Computed values

NiMo4Ta5 (space group #123) was studied in r²SCAN, where its conventional cell volume (Z = 1) equals 162.0 Å³.

Within PBEsol, Sr2SiS4 (space group P21/m) is found to have a volume of the conventional unit cell (Z = 2) of 331.1 Å³.